Simulation summary

the La-Y-Mg-Ag compound LaYMg2Ag4 in R-3m was studied in r²SCAN, where its optical absorption per unit volume of a small spherical particle in water between 400 and 700 nm equals 30 μm²/μm³ and its optical absorption per unit volume of a small spherical particle in water between 700 and 1350 nm equals 6.6 μm²/μm³. Within PBEsol, Ag5InGe in P4/mmm is found to have a density of electronic states g(E) within roughly 0.2 eV on either side of the Fermi level of 0.342 states/eV per atom. ScPt5As (scandium platinum arsenide) in P4/mmm was studied in r²SCAN, where its bulk elastic modulus equals 207 GPa. Within r2SCAN+rVV10, AlPS4 (aluminum thiophosphate) in P-42c is found to have an energy above the convex hull of 0.0 meV/atom, a cohesive energy of the solid of 3.95 eV per atom and a density ρ of 2.14 g/cm³. Within r²SCAN, the Yb-Cu compound YbCu2 in Imma is found to have an Yb root mean square displacement (1D RMSD) at 0 K of 0.036 angstrom and a Cu root mean square displacement (1D RMSD) at 0 K of 0.047 angstrom. CrNiPd2 in P4/mmm was studied in r²SCAN, where its chromium electric field gradient (V_zz) equals -0.60 ×10²¹ V/m², its η_Q(Cr) equals 0.00, its absolute value of the nuclear quadrupole coupling constant of chromium equals 2.16 MHz, its Cr NQR frequency ν_NQR (highest line) equals 1.08 MHz, its nickel electric field gradient (V_zz) equals -2.41 ×10²¹ V/m² and its η_Q(Ni) equals 0.55. Within r²SCAN, the Mo-Pd compound Mo2Pd in I4/mmm (treated as non-magnetic) is found to have a V/N of 15 Å3/atom. Nb2Ta2S7Te in Pm was studied in r2SCAN+D3(BJ), where its E_form equals -1.2 eV per atom. Within LDA, BaZnSnSi2 (barium zinc tin silicide) in I-4m2 (remark: doubtful: it includes the strain energy of another functional's geometry) is found to have an E_form of -0.2 eV per atom. Within r²SCAN, the Ti-Cu-Zn compound TiCuZn2 in P4/mmm is found to have a density of states at the Fermi level of 0.38 per eV per atom. RbPtO6I in P312 was studied in PBEsol (remark: doubtful), where its average electron effective mass equals 1.18 m₀. Within r²SCAN, the V-Pt-Au compound V2Pt9Au in P4/mmm is found to have an abs(m_spin) on V (SOC) of 1.36 μB.